Calculated properties

We ran PBE+D3(BJ) on ordered In0.25Ga0.75S (P3m1) and found that its cell volume is 181.7 Å³ and its number of atoms in the cell is 8. We ran r2SCAN+rVV10 on Br2 Cs2 Np1 Se2 (I4/mmm) and found that its cell volume (Z = 2) is 544.3 Å³. When YPdZn (Pnma) is calculated with r2SCAN+rVV10, the cell volume (12 atoms) is 229.8 Å³. We ran PBEsol on NbC (F-43m) and found that its cell volume is 110.1 Å³, its number of formula units Z is 4 and its volume per atom is 13.76 Å³. We ran HSE06 on trirutile-type magnesium tantalate and found that its cell volume is 204.8 Å³, its number of atoms in the cell is 18 and its volume per atom is 11.38 Å³. We ran PBEsol on Ga2 Pt2 Sn1 (P-3m1) and found that its cell volume is 92.25 Å³ and its number of atoms in the cell is 5. When Cd2 Co1 Mg1 O4 (Cm) is calculated with PBEsol, the cell volume is 219.1 Å³, the number of formula units Z is 2 and the volume per atom is 13.69 Å³. When S2 Se1 Te1 Zr2 (P3m1) is calculated with PBE+D3(BJ), the cell volume is 289.6 Å³, the number of formula units Z is 2 and the volume per atom is 24.13 Å³. When Be4 Fe1 Ti1 (P-3m1) is calculated with r2SCAN, the cell volume (12 atoms) is 117.7 Å³. When LaLu2NO2 (P-3m1) is calculated with r2SCAN+SOC, the cell volume is 85.97 Å³ and the number of formula units Z is 1. We ran r2SCAN+U on sodium manganese trifluoride (Pnma) and found that its cell volume is 252.4 Å³ and its number of atoms in the cell is 20. We ran PBEsol on Heusler MnRh2Sn (Fm-3m) and found that its cell volume is 238.9 Å³ and its number of atoms in the cell is 16. We ran r2SCAN on Ga1 Mg2 N4 Sb1 (Pmn21) and found that its cell volume is 205.3 Å³ and its number of formula units Z is 2. When Cs1 F3 O3 Os1 (R3) is calculated with r2SCAN+rVV10, the cell volume (hexagonal axes) is 402.0 Å³ and the number of formula units Z is 3. When Al1 Pt1 Sr2 (Amm2) is calculated with PET-MAD-S 1.6 (machine-learned potential), the cell volume is 235.5 Å³ and the number of formula units Z is 2. We ran r2SCAN on ordered Si2.5GeSn0.5C (R3m) and found that its cell volume (hexagonal axes) is 526.2 Å³ and its number of atoms in the cell is 30.